DFT results

## Y4C7 (space group P21/c, monoclinic)
r²SCAN results
bulk over shear modulus: 1.79
longitudinal sound speed: 6.70 km/s
transverse sound speed: 3.79 km/s
mean sound speed: 4.21 km/s
Debye temperature: 515 K
minimum lattice thermal conductivity: 1.3 W/(m K)

## ZrCo2P2 (space group I4/mmm)
r²SCAN results
remark: metallic, and in good metals electrons carry most of the heat
bulk over shear modulus: 1.76
longitudinal sound speed: 7.12 km/s
transverse sound speed: 4.05 km/s
mean sound speed: 4.50 km/s
Debye temperature: 576 K
minimum lattice thermal conductivity: 1.6 W/(m K)

## BiIn2GaS6 (space group P21/m, monoclinic)
r²SCAN+rVV10 results
elastic constant (C44): 28.6 GPa
elastic constant (C55): 18.0 GPa
elastic constant (C66): 19.6 GPa
elastic constant (C15): 3.7 GPa
elastic constant (C25): -0.6 GPa
elastic constant (C35): -6.1 GPa

## Sr4Bi2O (space group I4mm), neutral Sr vacancy, site 4b at 0 0.5 0.16, Sr-rich
r²SCAN+rVV10 results
unrelaxed formation energy: 4.66 eV
change of net moment: 0.0 μB

## CrMoO4 (space group I41md)
HSE results
computed band gap: 1.86 eV

## ordered MgSn0.5Si0.5P2 (space group I-4, tetragonal), Mg 2p3/2 core electrons
HSE results
binding energy from the valence band top: 48.78 eV

## Na3TaSe2S2 (space group Fmm2, orthorhombic)
r²SCAN+rVV10 results
energy above hull: 16 meV/atom
cohesive energy: 4.15 eV/atom
density: 4.08 g/cm³
formation energy with spin-orbit coupling: -1.233 eV/atom

## lithiowodginite (LiTa3O8), vacant lithium site, in the growth that favours it most
r²SCAN with HSE06 band edges results
remark: further charges may be stable
formation energy with Fermi level at valence band top (charge -1): 3.32 eV

## Eu2Zn2As3 (space group C2/m, monoclinic)
r²SCAN results
band centre from the Fermi level (filled shells, As 4s): -11.45 eV
electrons per atom (filled shells, As 4p): 4.1
band centre from the Fermi level (filled shells, As 4p): -3.25 eV

## rock-salt columbium carbide (space group Fm-3m, cubic), +3.6% shear strain between [110] and [001]
PBEsol+DMFT results
largest lasting moment of a d shell in the paramagnet: 0.066 μB
largest instantaneous moment of a d shell: 1.655 μB
mass enhancement of the quasiparticles: 1.056

## indium monoantimonide (space group P4/nmm, tetragonal)
r²SCAN+rVV10 results
exfoliation energy: 30.4 meV/Å²
exfoliation energy without the dispersion term: 14.39 meV/Å²

## AuInTe2 (space group Pbcn, orthorhombic)
r²SCAN+rVV10 results
field gradient Vzz (In): -0.95 ×10²¹ V/m²
field gradient's asymmetry (In): 0.80
quadrupole coupling size (In): 17.7 MHz
highest NQR line (In): 2.79 MHz
field gradient Vzz (Te): 12.9 ×10²¹ V/m²
field gradient's asymmetry (Te): 0.59